When PbFeO2F [P4mm] is calculated with r2SCAN+U, the crystal density is 7.42 g/cm³ and the energy above the lowest-energy combination of other phases is 43 meV atom⁻¹.

When Na2TeO3 [P21/c] is calculated with rev-vdW-DF2, the crystal density is 4.24 g/cm³.